Crystal & Space group & Functional & Result \\
\hline
BaCuSn & P4/nmm & r2SCAN+SOC & volume of the unit cell (Z = 2) 173.4 Å³ \\
Cu2MnO4 & I41/amd & r2SCAN+U & unit cell volume 319.2 Å³; number of atoms in the cell 28 \\